Calculated properties

| crystal | space group | case | experiment | method | result |
|---|---|---|---|---|---|
| RbBiSnBr$_{6}$ | P312 | - | - | r2SCAN shifted to the HSE06 gap with spin–orbit coupling | long-wavelength refractive index 2.08; optical dielectric constant 4.33; refractive index at 589 nm 2.23; long-wavelength Δn 0.024; birefringence Δn at 589 nm 0.043; energy at which direct absorption first reaches 1 per micrometre 2.54 eV |
| CaCoC | P4/nmm | - | - | DFT-PBEsol | average volume per atom 15 Å³/atom |
| LaInB$_{12}$ | Fm-3m | - | - | DFT-r2SCAN | shortest B–B distance 1.71 Å; nearest-neighbour bond length d(In–B) 3.09 Å; nearest-neighbour bond length d(La–B) 3.09 Å |
| orthorhombic Ag$_{2}$CrO$_{4}$ | - | single point on the r2SCAN geometry | band gap = 1.75 eV | PBE0 | calculated VBM–CBM gap 3.2 eV |
| RuOs$_{2}$O$_{6}$ | Pbcn | - | - | PBEsol+DMFT at 600 K, paramagnetic | m*/m$_{band}$ (DMFT) 1.10; Sommerfeld coefficient γ per formula unit from DMFT 9.8 mJ/(mol K²); largest single-axis instantaneous local moment from dynamical mean-field theory 1.36 μ_B; largest screened local moment along one axis from paramagnetic DMFT 0.20 μ_B; band gap of the paramagnetic state from DMFT 0.0 eV |
| CaYCuSeS2 | Cmcm, orthorhombic | - | - | r2SCAN with spin–orbit coupling | Seebeck coefficient at zero doping and T = 900 K -248 uV/K |
| GaAlSSe$_{2}$ | Cc | neutral aluminum vacancy, supercell of 30 atoms | - | DFT-HSE06 | calculated widest DOS gap near the Fermi level E$_{F}$ 1.019 eV; calculated energy gap between occupied and unoccupied states 1.019 eV; total magnetic moment per cell 1 μ_B; largest on-site spin moment 0.356 μ_B |
| cubic BAs | F-43m | mobile holes (h⁺) | - | HSE06 with spin–orbit coupling | (S²σ/τ)_max at T = 300 K subject to abs(S) ≥ 100 μV/K 7.1 ×10¹⁰ W/(m K² s); (S²σ/τ)_max at T = 600 K subject to abs(S) ≥ 100 μV/K 29 ×10¹⁰ W/(m K² s) |